Calculated properties

crystal	space group	functional	result
Er2CI2	#164	DFT-HSE06	volume of the unit cell (5 atoms) 142.7 Å³
In4NSb3	Amm2	PET-OMAD-S (machine-learned potential)	unit-cell volume 460.0 Å³; number of formula units Z 2
TiPtP	#189	DFT-r2SCAN	conventional cell volume 131.0 Å³; number of atoms in the cell 9; volume per atom 14.55 Å³
Cu5AgSi	#123	DFT-HSE06	conventional cell volume (7 atoms) 96.89 Å³
Ga3AlP2SbAs	P1	DFT-HSE06	conventional cell volume 367.1 Å³; number of formula units Z 2
Ca2InSbAs	#11	r2SCAN+rVV10	volume of the conventional unit cell (10 atoms) 272.0 Å³; volume per atom 27.20 Å³
hcp Al	#194	SevenNet-l3i5 (machine-learned potential)	conventional cell volume (2 atoms) 32.97 Å³
RuNb4VN6	#156	DFT-PBEsol	unit cell volume 120.5 Å³; number of atoms in the cell 12